LaAg2Al2 (Fmmm, #69); PET-OMat-S (machine-learned potential); volume of the unit cell 435.3 Å³; number of formula units Z 4